r²SCAN run on Ag2GeO3 (Cmc2_1) finished: unit cell volume (24 atoms) = 342.5 Å³
r2SCAN+U+rVV10 run on CrTiBr6 (C2/c) finished: unit cell volume (32 atoms) = 889.9 Å³, volume per atom = 27.81 Å³
r²SCAN run on BaH(OH) (Pnma) finished: unit cell volume (Z = 4) = 224.2 Å³
r²SCAN run on Hf2Se (P6_3/mmc) finished: unit cell volume = 125.3 Å³, number of atoms in the cell = 6
MACE-MPA-0 (machine-learned potential) run on YScGaN3 (Imm2) finished: unit cell volume (12 atoms) = 145.2 Å³
GGA-PBEsol run on GeSi2O6 (C222) finished: unit cell volume (Z = 2) = 263.8 Å³
r2SCAN+rVV10 run on BaAg2Cl6 (Immm) finished: unit cell volume = 468.4 Å³, number of formula units Z = 2
r²SCAN run on Mn2IrPd2Zn (P4/mmm) finished: unit cell volume (Z = 2) = 169.7 Å³
GGA-PBE run on Ni2Ge (P6_3/mmc) finished: unit cell volume (6 atoms) = 71.72 Å³, volume per atom = 11.95 Å³
LDA run on CuAu-ordered Ga2AsP (P-4m2) finished: unit cell volume = 84.74 Å³, number of atoms in the cell = 4, volume per atom = 21.18 Å³
GGA-PBEsol run on ZrTiN2 (P4/mmm) finished: unit cell volume = 42.77 Å³, number of formula units Z = 1
GGA-PBEsol run on CsRbLiGaH6 (P3m1) finished: unit cell volume = 147.3 Å³, number of formula units Z = 1, volume per atom = 14.73 Å³